According to r2SCAN meta-GGA, Ba$_{2}$Zn$_{4}$GaAl$_{3}$ (P$\bar{4}$m2) has an unscreened plasma frequency of 5.19 eV, a r.m.s. Fermi speed of 7.36 ×10⁵ m/s, a ρ$_{0λ}$ product of 13.9 ×10⁻¹⁶ Ω m², a lowest Drude plasma frequency of 4.44 eV, a largest intraband plasma frequency of 5.53 eV and a figure of merit ρλ along the optimal transport axis of 12.1 ×10⁻¹⁶ Ω m².

According to r2SCAN meta-GGA, SnTa$_{3}$S$_{6}$ (P6$_{3}$/mcm) has an unscreened plasma frequency of 2.36 eV, a r.m.s. Fermi speed of 4.23 ×10⁵ m/s, a ρ$_{0λ}$ product of 37.8 ×10⁻¹⁶ Ω m², a lowest Drude plasma frequency of 0.57 eV, a largest intraband plasma frequency of 2.86 eV and a figure of merit ρλ along the optimal transport axis of 25.8 ×10⁻¹⁶ Ω m².

According to r2SCAN meta-GGA, Sc8C3N (R-3m) has an unscreened plasma frequency of 2.27 eV, a r.m.s. Fermi speed of 2.95 ×10⁵ m/s, a ρ$_{0λ}$ product of 28.5 ×10⁻¹⁶ Ω m², a lowest Drude plasma frequency of 1.14 eV, a largest intraband plasma frequency of 2.66 eV and a figure of merit ρλ along the optimal transport axis of 20.8 ×10⁻¹⁶ Ω m².

According to r2SCAN meta-GGA, LiRhCu$_{6}$ (P$\bar{6}$m2) has an unscreened plasma frequency of 4.36 eV, a r.m.s. Fermi speed of 4.48 ×10⁵ m/s, a ρ$_{0λ}$ product of 12.3 ×10⁻¹⁶ Ω m², a lowest Drude plasma frequency of 4.22 eV, a largest intraband plasma frequency of 4.63 eV and a figure of merit ρλ along the optimal transport axis of 11.3 ×10⁻¹⁶ Ω m².